First-principles data

Hf3TiS3Se5 in Pm by r2SCAN+D3(BJ) → conventional cell volume 280.8 Å³, number of formula units Z 1
BaCeF6 in R-3 by r²SCAN → conventional cell volume (hexagonal axes) 366.5 Å³, number of atoms in the cell 24, volume per atom 15.27 Å³